Calculated properties

## Ga4Si2TeSe [I-4], at 4 GPa
DFT (PBEsol) results
calculated direct band gap: 0.771 eV

## SrPtAs2O8 [C2/m, monoclinic], constrained to the BaPtAs2O8 lattice
TPSSh results
calculated direct band gap: 2.752 eV

## Ba3Zr2SnO9 [P-3m1, trigonal]
hybrid DFT (HSE06) results
calculated direct band gap: 5.707 eV

## LiCuSc2Se4 [I-42m, tetragonal]
DFT (r2SCAN) results
calculated direct band gap: 1.762 eV